Calculated properties

W₇La₆O₃₀ (space group R-3)
functional: r2SCAN+U, with faces that a learned potential relaxed and DFT didn't
formation energy of a 5 nm particle, from slabs that a learned potential relaxed and DFT didn't: -2.829 eV per atom